Calculated properties

Within r²SCAN+rVV10, hexagonal LiBa2AsTe [P63/mmc, No. 194] is found to have a unit-cell volume (10 atoms) of 333.7 Å³.